rock-salt ScN (space group Fm-3m); GGA-PBEsol; unit-cell volume (8 atoms) 89.01 Å³
SmAu4Cd3 (space group Im-3m); r²SCAN; unit-cell volume (16 atoms) 329.6 Å³
tetragonal CrF5Rb2 (space group P4/mmm); HSE; unit-cell volume (8 atoms) 155.3 Å³
tetragonal O6PbRu2Sr (space group I-42m); SevenNet-0 (machine-learned potential); unit-cell volume 251.8 Å³; number of formula units Z 2; volume per atom 12.59 Å³
Pb2Sn2ZnS5 (space group R3m); r²SCAN (remark: doubtful: it relaxed to a cell whose proportions differ from the given one's by over 8%); unit-cell volume (hexagonal axes) 746.8 Å³; number of formula units Z 3
Y2FePt3Si4 (space group P-4m2); r²SCAN+rVV10; unit-cell volume 163.9 Å³; number of atoms in the cell 10; volume per atom 16.39 Å³
tetragonal CuGeSiTa (space group P4/nmm); r²SCAN; unit-cell volume (Z = 2) 115.8 Å³; volume per atom 14.48 Å³
SrV2O6 (space group Cmce); r²SCAN+rVV10; unit-cell volume 560.9 Å³; number of atoms in the cell 36
orthorhombic Al4AsP3 (space group Pmm2); GFN1-xTB (tight binding); unit-cell volume 171.5 Å³; number of atoms in the cell 8
hexagonal CeGa2 (space group P6/mmm); r²SCAN; unit-cell volume (3 atoms) 67.92 Å³
tetragonal Cl5Fe2Li (space group I41/amd); r²SCAN+U; unit-cell volume 788.8 Å³; number of atoms in the cell 32
tetragonal Ge4Pt (space group P4/nbm); MACE-MPA-0 (machine-learned potential); unit-cell volume 186.2 Å³; number of formula units Z 2
PdPt3Pb4 (space group P-62m); r²SCAN; unit-cell volume 553.4 Å³; number of formula units Z 3
monoclinic Bi2SeTe2 (space group C2/m); GFN1-xTB (tight binding); unit-cell volume (10 atoms) 284.3 Å³
rhombohedral Ge4Ru3W (space group R3); GGA-PBEsol; unit-cell volume (hexagonal axes, 24 atoms) 344.4 Å³
cubic Al2OTi6 (space group Fm-3m); r²SCAN; unit-cell volume 541.6 Å³; number of formula units Z 4; volume per atom 15.04 Å³
rhombohedral CuZr (space group R-3m); EAM (force field) (remark: doubtful: it relaxed to a cell whose proportions differ from the given one's by over 8%); unit-cell volume (hexagonal axes, 6 atoms) 103.2 Å³
orthorhombic HLiS (space group Pnma); r²SCAN; unit-cell volume 188.6 Å³; number of atoms in the cell 12
CoPtAg2Al4 (space group P4mm); SevenNet-0 (machine-learned potential); unit-cell volume 121.0 Å³; number of formula units Z 1
monoclinic Hf3O2Sn2Zr (space group C2); GGA-PBEsol; unit-cell volume 296.1 Å³; number of formula units Z 2; volume per atom 18.51 Å³
tetragonal FOY (space group P4/nmm); PET-OMat-S (machine-learned potential); unit-cell volume 81.82 Å³; number of atoms in the cell 6
hexagonal Al4C4Si; HSE; unit-cell volume 200.6 Å³; number of atoms in the cell 18
InGaPSb (space group P3m1); GGA-PBEsol; unit-cell volume 107.9 Å³; number of atoms in the cell 4
rhombohedral Cr3Gd2Pt15 (space group R-3m); r²SCAN; unit-cell volume (hexagonal axes) 956.4 Å³; number of atoms in the cell 60